1. In2CrSnBr6 in P-1: r2SCAN+U+rVV10 mean Bader charge on indium atoms 0.75 e, mean Bader charge on chromium atoms 1.25 e, mean Bader charge on tin atoms 1.17 e, mean Bader charge on bromine atoms -0.65 e
2. Li8OBr3Cl3 in No. 166: r²SCAN mean Bader charge on lithium atoms 0.90 e, mean Bader charge on oxygen atoms -1.74 e, mean Bader charge on bromine atoms -0.90 e, mean Bader charge on chlorine atoms -0.93 e
3. RhVSe4 in No. 31: r2SCAN+rVV10 mean Bader charge on rhodium atoms 0.23 e, mean Bader charge on vanadium atoms 1.41 e, mean Bader charge on selenium atoms -0.41 e
4. TiNbZn in No. 42: r²SCAN mean Bader charge on titanium atoms 0.85 e, mean Bader charge on niobium atoms -0.12 e, mean Bader charge on zinc atoms -0.73 e
5. Hf2ZrC3 in No. 164: r²SCAN mean Bader charge on hafnium atoms 2.06 e, mean Bader charge on zirconium atoms 2.01 e, mean Bader charge on carbon atoms -2.04 e
6. LiSr2AlSi2 in Ibam: r²SCAN mean Bader charge on lithium atoms 0.84 e, mean Bader charge on strontium atoms 1.32 e, mean Bader charge on aluminum atoms 1.51 e, mean Bader charge on silicon atoms -2.50 e
7. TaNb4Ni4P4 in No. 87: r²SCAN mean Bader charge on tantalum atoms 0.73 e, mean Bader charge on niobium atoms 1.12 e, mean Bader charge on nickel atoms -0.09 e, mean Bader charge on phosphorus atoms -1.20 e
8. C6H10INO2 in No. 2: r2SCAN+rVV10 mean Bader charge on carbon atoms 0.47 e, mean Bader charge on hydrogen atoms 0.10 e, mean Bader charge on oxygen atoms -1.20 e, mean Bader charge on nitrogen atoms -1.31 e, mean Bader charge on iodine atoms -0.05 e
9. Gd2Re3B6 in No. 15: r²SCAN mean Bader charge on gadolinium atoms 1.55 e, mean Bader charge on rhenium atoms 0.17 e, mean Bader charge on boron atoms -0.60 e
10. La4RhPd2 in Cm: r²SCAN mean Bader charge on lanthanum atoms 1.19 e, mean Bader charge on rhodium atoms -1.70 e, mean Bader charge on palladium atoms -1.54 e
11. CaFe5Si3 in No. 63: r²SCAN mean Bader charge on calcium atoms 1.39 e, mean Bader charge on iron atoms 0.03 e, mean Bader charge on silicon atoms -0.52 e
12. Rb3Sc2PaS6 in No. 12: r2SCAN+rVV10 mean Bader charge on rubidium atoms 0.78 e, mean Bader charge on scandium atoms 1.82 e, mean Bader charge on protactinium atoms 2.17 e, mean Bader charge on sulfur atoms -1.36 e
13. Gd2Rh2Cd in Immm: r²SCAN mean Bader charge on gadolinium atoms 1.45 e, mean Bader charge on rhodium atoms -1.34 e, mean Bader charge on cadmium atoms -0.23 e
14. Y2Pt4In3Sn in No. 115: r²SCAN mean Bader charge on yttrium atoms 1.82 e, mean Bader charge on platinum atoms -1.30 e, mean Bader charge on indium atoms 0.42 e, mean Bader charge on tin atoms 0.29 e
15. Ti5Ga2As2 in No. 64: r²SCAN mean Bader charge on titanium atoms 1.25 e, mean Bader charge on gallium atoms -1.45 e, mean Bader charge on arsenic atoms -1.66 e
16. Ti4TaCo5 in No. 123: r²SCAN mean Bader charge on titanium atoms 1.33 e, mean Bader charge on tantalum atoms 0.81 e, mean Bader charge on cobalt atoms -1.22 e
17. C10H7F2MnO2 in P-1: r2SCAN+rVV10 mean Bader charge on manganese atoms 1.05 e, mean Bader charge on hydrogen atoms 0.10 e, mean Bader charge on carbon atoms 0.21 e, mean Bader charge on oxygen atoms -1.22 e, mean Bader charge on fluorine atoms -0.69 e
18. CaLa2Ir in No. 166: r²SCAN mean Bader charge on calcium atoms -0.05 e, mean Bader charge on lanthanum atoms 1.01 e, mean Bader charge on iridium atoms -1.98 e
19. ScHf3Ir2 in No. 26: r²SCAN mean Bader charge on scandium atoms 1.54 e, mean Bader charge on hafnium atoms 1.46 e, mean Bader charge on iridium atoms -2.97 e
20. ordered Ba0.5Ca0.5Ge in No. 62: r²SCAN mean Bader charge on barium atoms 1.18 e, mean Bader charge on calcium atoms 1.29 e, mean Bader charge on germanium atoms -1.23 e
21. Rb2Bi2USe6 in No. 12: r2SCAN+rVV10 mean Bader charge on rubidium atoms 0.81 e, mean Bader charge on bismuth atoms 1.19 e, mean Bader charge on uranium atoms 1.99 e, mean Bader charge on selenium atoms -1.00 e
22. Pt2Zn3 in No. 12: r²SCAN mean Bader charge on platinum atoms -0.82 e, mean Bader charge on zinc atoms 0.54 e
23. Cu2ZrTe2Se in No. 12: r²SCAN mean Bader charge on copper atoms 0.21 e, mean Bader charge on zirconium atoms 1.77 e, mean Bader charge on tellurium atoms -0.72 e, mean Bader charge on selenium atoms -0.74 e
24. Ta2NbSe4S2 in P3m1: r2SCAN+rVV10 mean Bader charge on tantalum atoms 1.63 e, mean Bader charge on niobium atoms 1.75 e, mean Bader charge on selenium atoms -0.81 e, mean Bader charge on sulfur atoms -0.90 e